DFT results

## MgCd5Te6 (C222), +1.5% shear strain between [010] and [001]
SevenNet-l3i5 (machine-learned potential) results
remark: without LO-TO splitting
highest phonon wavenumber at q = 0 (without LO–TO splitting): 229 cm-1

## Sc2VC3 (Pbam)
DFT (r2SCAN) results
partial DOS of Sc 3d states at E_F per eV and Sc atom: 0.49
partial DOS of V 3d states at E_F per eV and V atom: 1.00
partial DOS of C 2p states at E_F per eV and C atom: 0.11

## NbV6W2 (P-1)
DFT (r2SCAN) results
per-atom electron population of the occupied Nb(4d) states: 4.5
occupied Nb 4d band centre relative to E_F: -1.88 eV
per-atom electron population of the occupied V(3d) states: 3.9
occupied V 3d band centre relative to E_F: -1.47 eV
per-atom electron population of the occupied W(5d) states: 5.1
occupied W 5d band centre relative to E_F: -2.44 eV

## Hf2IrPt5 (Pbam)
DFT (r2SCAN) results
worst-axis resistivity scaling figure of merit ρ_0 × λ: 28.1 ×10⁻¹⁶ Ω m²

## Ba2MgRh4Sb3 (P-4m2)
DFT (r2SCAN) results
remark: metallic, and in good metals electrons carry most of the heat
bulk-to-shear modulus ratio: 3.13
speed of longitudinal sound waves: 4.04 km s⁻¹
transverse acoustic velocity: 1.91 km s⁻¹
average elastic wave velocity v_m: 2.15 km s⁻¹
T_Debye: 226 K
glass limit of κ_lat: 0.54 W/mK

## SnW2O8 (P2/c), holes in the valence band
HSE06 + SOC results
remark: The holes are so heavy that they may hop rather than move in bands, which the calculation assumes
Seebeck coefficient at 900 K and a carrier concentration of 1e+18 cm⁻³: 870 μV K⁻¹
Seebeck coefficient at 900 K and a carrier concentration of 1e+19 cm⁻³: 672 μV K⁻¹
Seebeck coefficient at 900 K and a carrier concentration of 1e+20 cm⁻³: 474 μV K⁻¹
Seebeck coefficient at 900 K and a carrier concentration of 1e+21 cm⁻³: 275 μV K⁻¹

## Sr3AsBi (Pmmn)
hybrid DFT (HSE06) results
cell length a: 4.830 angstrom
b: 7.708 angstrom
lattice constant c: 9.799 angstrom
ρ_calc: 4.978 g/cm^3
average nearest-neighbor distance: 3.191 angstrom

## Hf4InAlC2 (P-6m2)
DFT (r2SCAN) results
Fermi-level density of states: 0.25 per eV per atom